| Formula | Symmetry | System | Functional | Remark | Result |
|---|---|---|---|---|---|
| orthorhombic BiSbSe<sub>3</sub> | - | N dopant on a Se site, 4c position, (x, y, z) = (0.21, 0.25, 0.3), growth chemical potentials minimizing the defect's E<sub>form</sub> | r²SCAN+rVV10 with HSE06 band edges | - | formation energy (charge +2, Fermi level at VBM) 3.00 eV; formation energy (charge +1, Fermi level at VBM) 3.10 eV; formation energy (charge -1, Fermi level at VBM) 3.38 eV |
| Ca<sub>2</sub>In<sub>2</sub>Zn | C2/m, No. 12 | - | DFT-r2SCAN | - | Ca 3d partial density of states at the Fermi level per eV per Ca atom 0.46; Zn 3d partial density of states at the Fermi level per eV per Zn atom 0.010; In 5s partial density of states at the Fermi level per eV per In atom 0.034; In 5p partial density of states at the Fermi level per eV per In atom 0.73 |
| AgO<sub>4</sub>W | P2/c, No. 13 | - | DFT-r2SCAN | elastically unstable | elastic modulus c<sub>44</sub> 25.7 GPa; elastic modulus c<sub>55</sub> 75.7 GPa; elastic modulus c<sub>66</sub> -52.7 GPa; elastic modulus c<sub>15</sub> 25.5 GPa; elastic modulus c<sub>25</sub> -3.0 GPa; elastic modulus c<sub>35</sub> 51.0 GPa |
| Sc6PtTe2 | P-62m | - | DFT-r2SCAN | - | V/N 22.2 Å³/atom |